Compound; Space group; System; Method; Remark; Result
triclinic TeSe3O; #1; substitutional N on the O site, Wyckoff position 1a (0.33, 0.8, 0.02); r²SCAN+rVV10 with HSE06 band edges; further charges may be stable; "transition level above valence band (0/-1) 0.27 eV; transition level below conduction band (0/-1) 1.57 eV"
vysotskite (PdS); P42/m; interstitial Pd; r²SCAN with HSE06 band edges; further charges may be stable; "transition level above valence band (+3/+1) 0.22 eV; transition level below conduction band (+3/+1) 0.63 eV"
tetragonal cesium zinc hydride (Cs3ZnH5); #140; substitutional Cu on the Zn site; HSE; further charges may be stable; "transition level above valence band (+1/-1) 1.45 eV; transition level below conduction band (+1/-1) 2.26 eV"
monoclinic Mg6SeS5; #12; Se interstitial; DD-RSH-CAM; further charges may be stable; "transition level above valence band (+2/0) 0.76 eV; transition level below conduction band (+2/0) 3.37 eV; transition level above valence band (0/-2) 3.89 eV; transition level below conduction band (0/-2) 0.24 eV"
orthorhombic bismuth scandium oxide (BiScO4); #65; O vacancy, 4g site at (0.31, 0, 0); r²SCAN with HSE06 band edges; further charges may be stable; "transition level above valence band (+2/+1) 1.21 eV; transition level below conduction band (+2/+1) 0.54 eV; transition level above valence band (+1/0) 1.31 eV; transition level below conduction band (+1/0) 0.43 eV"
baddeleyite-type HfO2; -; substitutional Sr on the Hf site adjacent to substitutional Zr on the Hf site; HSE; the host may rearrange around Sr_Hf–Zr_Hf(+1); "transition level above valence band (+1/0) 0.72 eV; transition level below conduction band (+1/0) 4.97 eV"
C8H13CdCl2N5O4; P-1; H vacancy; HSE; -; "transition level above valence band (+1/-1) 2.25 eV; transition level below conduction band (+1/-1) 2.20 eV"
β-Si3N4; #176; substitutional O on the N site adjacent to substitutional O on the N site; r²SCAN; -; transition level above valence band (+2/0) 2.46 eV
Ba2OSe; Pmn21; F on Se's site; DD-RSH-CAM; -; "transition level above valence band (+1/0) 3.35 eV; transition level below conduction band (+1/0) 0.28 eV"
monoclinic BaW2TeO9; #4; Te on the Ba site; DD-RSH-CAM; -; "transition level above valence band (+4/+2) 1.57 eV; transition level below conduction band (+4/+2) 4.20 eV; transition level above valence band (+2/+1) 3.18 eV; transition level below conduction band (+2/+1) 2.59 eV; transition level above valence band (+1/0) 4.16 eV; transition level below conduction band (+1/0) 1.61 eV"
ZnBe3Te4; P-43m; interstitial Te; HSE; -; "transition level above valence band (+2/0) 0.35 eV; transition level below conduction band (+2/0) 2.36 eV; transition level above valence band (0/-2) 2.32 eV; transition level below conduction band (0/-2) 0.40 eV"
cubic magnesium silicide (Mg2Si); #225; Si vacancy; r²SCAN with HSE06 band edges; further charges may be stable; "transition level above valence band (+2/+1) 0.53 eV; transition level below conduction band (+2/+1) 0.04 eV; transition level above valence band (+1/0) 0.55 eV; transition level below conduction band (+1/0) 0.01 eV"
orthorhombic ordered Ba0.75Sr0.25O; #65; substitutional N on the O site, Wyck. 4h, x/a = 0.26, y/b = 0, z/c = 0.5; HSE; -; "transition level above valence band (0/-1) 2.05 eV; transition level below conduction band (0/-1) 1.34 eV"
tetragonal Ga2GeSe; #122; Ga vacancy; r²SCAN with HSE06 band edges; -; "transition level above valence band (+1/-1) 0.27 eV; transition level below conduction band (+1/-1) 0.92 eV; transition level above valence band (-1/-2) 1.08 eV; transition level below conduction band (-1/-2) 0.12 eV"
melt-quenched amorphous O0.4545Si0.3636N0.1818; -; substitutional Nb on the Si site, mean of the individual site values; r²SCAN; "the same calculation in HSE06 failed its lab check in oxides; a learned potential made the glass"; "transition level above valence band (+1/0) 1.68 eV; transition level above valence band (0/-1) 3.40 eV"
triclinic C15H13ClN2O2S; #2; substitutional F on the O site, lattice site 2i, frac. coords [0.43, 0.43, 0.11]; r²SCAN+rVV10 with HSE06 band edges; -; "transition level above valence band (+1/0) 0.95 eV; transition level below conduction band (+1/0) 2.11 eV; transition level above valence band (0/-1) 3.01 eV; transition level below conduction band (0/-1) 0.05 eV"